First-principles data

crystal & symmetry & theory & remark & net moment [μB/formula unit] \\
\hline
orthorhombic CdMnSSe & Pmm2 & DFT (LDA) & another spin order may be lower & 4.95 \\
tetragonal LiCd2SbTe & P-4m2 & DFT (r2SCAN) & - & 0.00 \\
Tl2HgUBr8 & P2/m & r²SCAN+U & - & 2.00 \\
orthorhombic YRhSi & Pnma & DFT (r2SCAN) & - & 0.00 \\
Yb3AgIn2 & P-3m1 & DFT (r2SCAN) & - & 0.00 \\
cubic Ti2FeNi & Fm-3m & DFT-PBE & - & 0.00 \\
Y11Al20CrO48 & F222 & DFT (r2SCAN) & the magnetic order is undecided & 3.00 \\
tetragonal Ag4CdO5 & I4/m & DFT (r2SCAN) & - & 0.00 \\
Co2Mo5N8 & P2/m & DFT (r2SCAN) & - & 0.00 \\
tetragonal CrAl & I41/amd & TASK & another spin order may be lower & 3.15 \\
rhombohedral SbTiO3 & R3m & DFT-PBEsol & another spin order may be lower & 0.86 \\
NaGdSiS4 & P21 & DFT (r2SCAN) & - & 0.00 \\
Sr2LaAlO5 & C2 & hybrid DFT (HSE06) & - & 0.00 \\
Na3H3Se2S & P21/m & r²SCAN+rVV10 & - & 0.00 \\
tetragonal Mg4CrSTe4 & I-4 & AM05 & another spin order may be lower & 4.0 \\
Ca6VS4O4 & I4/mmm & DFT-PBEsol & another spin order may be lower & 1.00 \\
orthorhombic ScNiSn & Pnma & DFT (r2SCAN) & - & 0.00 \\
tetragonal ErNi2Sn2 & P4/nmm & DFT (r2SCAN) & 4f moments left out & 0.00 \\
tetragonal Sc3HfO & P4/mmm & r²SCAN+rVV10 & - & 0.00 \\
Ca2CoZnO2Se2 & P3m1 & DFT (r2SCAN) & not the ground state & 3.00 \\
CaCu5-type YCo5 & - & DFT (r2SCAN) & - & 7.95 \\
monoclinic Sr2CoReO6 & P21/c & BEEF-vdW & not the ground state & 2.00 \\
cubic Cu3NbSe2S2 & F-43m & r²SCAN+rVV10 & - & 0.00 \\
SmPtSi3 & I4mm & DFT (r2SCAN) & 4f moments left out & 0.00 \\